Calculated properties

SrCa2LaRu (P4/mmm) by r2SCAN → ρλ figure of merit for c-axis transport 23.94 10⁻¹⁶ Ω m²